First-principles data

According to r²SCAN+rVV10, a K2HgO2(001) (I4/mmm)/SnO2(100) (P4_2/mnm) junction has a W_sep of 0.408 J/m², a shortest interfacial contact distance of 2.73 Å and an interface dipole of -2.88 eV. At the r²SCAN+rVV10 level, a FeAl6(001) (Cmcm)/Ru(0001) (P6_3/mmc) junction, lattice match 2 shows a W_sep of 4.67 J/m², a shortest interfacial contact distance of 2.51 Å and a contact potential Vc of -0.915 eV.